DFT results

r2SCAN meta-GGA gives TiGeO4 in Cmmm (remark: doubtful: two programs disagree under PBEsol) an average lattice thermal conductivity at 300 K of 22.69 W/m-K and an average κ_L at 300 K (isotopically pure) of 23.11 W/m-K.
DFT (PBEsol) predicts that MgLu2TiO6 in R-3 (remark: doubtful: two programs disagree under PBEsol) has an average lattice thermal conductivity at 300 K of 3.051 W/m-K, a lattice thermal conductivity κ_⊥ (normal to c) at 300 K of 3.254 W/m-K, a lattice thermal conductivity in the c direction at 300 K of 2.646 W/m-K and an average κ_L at 300 K (isotopically pure) of 3.061 W/m-K.
r2SCAN meta-GGA gives Hf3N4 in Fd-3m (remark: doubtful) an average lattice thermal conductivity at 300 K of 12.84 W/m-K and an average κ_L at 300 K (isotopically pure) of 12.90 W/m-K.